Calculated properties

## NaAcIr4 (F-43m)
the learned potential PET-MAD, at its own relaxed structure and not DFT's results
MLIP-relaxed volume: 18.60 Å³/atom
MLIP formation energy (MLIP-relaxed structures): -0.220 eV/atom
ΔE_MLIP vs. competing phases (all phases MLIP-relaxed): 44 meV/atom

## Na3Y3Te2Se4 (R3m)
r2SCAN results
enthalpy of formation: -1.84 eV/atom

## beta-elemental tin (I41/amd)
PBEsol results
product of resistivity and electron mean free path in the ab plane: 7.687 10⁻¹⁶ Ω m²
c-axis resistivity scaling figure of merit (ρ0λ): 9.226 10⁻¹⁶ Ω m²

## olivine-type Mg2SnSe4
HSE06 results
computed direct band gap: 2.37 eV

## Ta2MoCo (Fm-3m)
MACE-MPA-0 (machine-learned potential) results
frequency of the lowest Γ-point optical mode (negative values denote imaginary frequencies): 128.6 cm^-1

## manganese hexafluorozirconate (R-3)
r2SCAN results
enthalpy of formation: -3.61 eV/atom

## RuOsSi2 (Fm-3m)
phonons alone in r²SCAN, at 300 K results
mean free path of conduction electrons at 300 K with the r2SCAN meta-GGA: 41.3 nm

## ScAlN2 (P3m1)
GW (G₀W₀@PBE) results
computed band gap: 4.27 eV

## PbSnO2 (P4mm), 2D slab, layer number N = 1
LDA results
energy of cleavage: 0.50 J/m²

## BaGaSiH (P3m1)
GW (G₀W₀@LDA) results
computed band gap: 0.77 eV

## AuCu3-type YIn3, pressure: 6 GPa
r2SCAN results
electron-phonon coupling strength λ: 0.419
electronic mean free path ℓ at 300 K: 11.72 nm

## LiScSi (P4/nmm)
PBEsol results
logarithmic average phonon frequency ω_log: 22.8 meV
electron–phonon coupling constant times mean square phonon energy: 134 meV²